Within MACE-MPA-0 (machine-learned potential), RuNiSi2 (space group Pmn2_1, orthorhombic) is found to have a cell volume V of 104.5 Å³ and a number of atoms in the cell of 8. Within PET-MAD-S 1.6 (machine-learned potential), CuBi (space group R-3m) (remark: doubtful: it relaxed to a cell whose proportions differ from the given one's by over 8%) is found to have a cell volume V (hexagonal axes) of 130.1 Å³ and a number of atoms in the cell of 6. Within r2SCAN, Mg2Ga2Tc2O9 (space group P-3c1, trigonal) is found to have a cell volume V (Z = 2) of 308.1 Å³ and a volume per atom of 10.27 Å³. Within PET-OMat-S (machine-learned potential), CoZnO2 (space group P3m1, trigonal) (remark: not the ground state) is found to have a cell volume V (Z = 1) of 49.44 Å³. Within r2SCAN, TiPtSi2 (space group Pmc2_1, orthorhombic) is found to have a cell volume V (Z = 2) of 117.6 Å³ and a volume per atom of 14.71 Å³. Within r2SCAN+U, VMoO3 (space group R-3, rhombohedral) is found to have a cell volume V (hexagonal axes, 30 atoms) of 331.2 Å³. CsCo2O6 (space group Fd-3m, cubic) was studied in r2SCAN, where its cell volume V (72 atoms) equals 886.3 Å³. Al3GaSb2As2 (space group Cmm2, orthorhombic) was studied in PBEsol, where its cell volume V equals 414.4 Å³ and its number of atoms in the cell equals 16. Within SG4, TiNb3 (space group P4/mmm, tetragonal) is found to have a cell volume V (4 atoms) of 68.75 Å³. N (space group C2221) was studied in LDA (remark: doubtful: the cell isn't fully relaxed), where its cell volume V equals 119.8 Å³, its number of atoms in the cell equals 8 and its volume per atom equals 14.98 Å³. Within HSE06, In2Al3As3Sb2 (space group R3m, rhombohedral) is found to have a cell volume V (hexagonal axes, 30 atoms) of 824.4 Å³ and a volume per atom of 27.48 Å³. Within PET-OMat-S (machine-learned potential), Ba2PN3 (space group Cmcm, orthorhombic) is found to have a cell volume V (24 atoms) of 425.8 Å³ and a volume per atom of 17.74 Å³.